Nb<sub>2</sub>FeB<sub>2</sub> (No. 26) was studied in DFT-PBE, where its volume of the conventional unit cell (10 atoms) equals 115.1 Å³.
Hf<sub>4</sub>Nb<sub>6</sub>CdSn<sub>4</sub>C<sub>8</sub> (No. 10) was studied in DFT-r2SCAN, where its volume of the conventional unit cell (23 atoms) equals 357.2 Å³.
Li<sub>2</sub>NiGa (No. 216) was studied in DFT-r2SCAN, where its volume of the conventional unit cell (Z = 4) equals 198.1 Å³.
Within PET-MAD-S 1.6 (machine-learned potential), zinc-blende MgSe (F-43m) is found to have a volume of the conventional unit cell (Z = 4) of 211.2 Å³.
beta1-Cu<sub>3</sub>Al was studied in EAM (force field), where its volume of the conventional unit cell equals 180.1 Å³ and its number of formula units Z equals 4.
MgAl<sub>2</sub>C<sub>3</sub> (No. 164) was studied in DFT-HSE06, where its volume of the conventional unit cell (12 atoms) equals 142.2 Å³.
Within DFT-r2SCAN, BaYAgSSe<sub>2</sub> (No. 63) is found to have a volume of the conventional unit cell of 625.9 Å³, a number of formula units Z of 4 and a volume per atom of 26.08 Å³.
NpTaO<sub>4</sub> (No. 13) was studied in DFT-r2SCAN, where its volume of the conventional unit cell (12 atoms) equals 159.8 Å³.
Within TM, YAu2Ge2 (I4/mmm) is found to have a volume of the conventional unit cell of 192.9 Å³ and a number of atoms in the cell of 10.
Within MACE-MPA-0 (machine-learned potential), Nb<sub>2</sub>WAu<sub>2</sub> (No. 139) is found to have a volume of the conventional unit cell (Z = 2) of 175.4 Å³.
Within r2SCAN+rVV10, Ba<sub>5</sub>Bi<sub>3</sub>Cl (No. 140) is found to have a volume of the conventional unit cell of 1526 Å³ and a number of atoms in the cell of 36.
Within r2SCAN+U, Fe<sub>11</sub>O<sub>12</sub> (No. 2) is found to have a volume of the conventional unit cell of 237.6 Å³, a number of formula units Z of 1 and a volume per atom of 10.33 Å³.
Mn<sub>2</sub>TaGe (No. 139) was studied in DFT-r2SCAN, where its volume of the conventional unit cell (8 atoms) equals 119.7 Å³ and its volume per atom equals 14.96 Å³.
Within DFT-r2SCAN, o-HfO<sub>2</sub> (No. 29) is found to have a volume of the conventional unit cell of 133.6 Å³ and a number of formula units Z of 4.
Sc<sub>2</sub>Te<sub>3</sub> (No. 15) was studied in DFT-PBEsol, where its volume of the conventional unit cell equals 500.3 Å³ and its number of atoms in the cell equals 20.
Within DFT-r2SCAN, Ti<sub>2</sub>Pt<sub>15</sub>Sn<sub>3</sub> (No. 166) is found to have a volume of the conventional unit cell (hexagonal axes) of 949.2 Å³ and a number of formula units Z of 3.
Within DFT-PBEsol, MgBePb<sub>2</sub>P<sub>4</sub> (No. 82) is found to have a volume of the conventional unit cell (16 atoms) of 370.7 Å³.
Within r2SCAN+U, Li2TiO3 (Imm2) is found to have a volume of the conventional unit cell (Z = 2) of 103.4 Å³.
Within PET-OMat-S (machine-learned potential), Fe<sub>3</sub>Ir (No. 59) is found to have a volume of the conventional unit cell of 96.71 Å³ and a number of formula units Z of 2.
AgAs2 (Pa-3) was studied in MACE-MPA-0 (machine-learned potential), where its volume of the conventional unit cell equals 260.0 Å³, its number of atoms in the cell equals 12 and its volume per atom equals 21.67 Å³.
Within PBE+D3(BJ), Cd<sub>2</sub>C (No. 225) is found to have a volume of the conventional unit cell (12 atoms) of 194.9 Å³ and a volume per atom of 16.24 Å³.
MnTe (No. 225) was studied in RPBE (remark: not the ground state), where its volume of the conventional unit cell equals 203.4 Å³ and its number of formula units Z equals 4.
Ti<sub>4</sub>GaC<sub>2</sub>Se (No. 187) was studied in DFT-HSE06, where its volume of the conventional unit cell (Z = 1) equals 106.8 Å³.
Au<sub>2</sub>CuAg<sub>2</sub>Sn (No. 160) was studied in DFT-HSE06 (remark: doubtful: this method may have relaxed the cell to another structure than the given one), where its volume of the conventional unit cell (hexagonal axes) equals 341.6 Å³ and its number of atoms in the cell equals 18.